[r2SCAN+rVV10] C₁₂H₁₃CuNO₃ (space group No. 2): C 2p electron count per atom (filled states) = 2.8, occupied C 2p band center relative to the valence band maximum = -5.41 eV, O 2p electron count per atom (filled states) = 4.7, occupied O 2p band center relative to the valence band maximum = -4.59 eV